DFT results

formula & space group & case & functional & remark & heat of formation [eV atom⁻¹] & measured \\
\hline
Ca$_{2}$BrClF$_{2}$ & P4mm, no. 99 & - & r²SCAN+rVV10 & - & -3.46 & - \\
antifluorite Mg$_{2}$Ge & Fm-3m, no. 225 & - & DFT (PBE) & - & -0.27 & formation enthalpy -115.2 kJ/mol (cubic, 298 K) \\
ZrPtPdAu & Pmmm & - & hybrid DFT (HSE06) & doubtful: it relaxed to a cell whose proportions differ from the given one's by over 8% & -0.71 & - \\
AlSb$_{0.964}$N$_{0.036}$ & F-43m, no. 216 & random mixed crystal & r²SCAN+rVV10 & - & -0.24 & - \\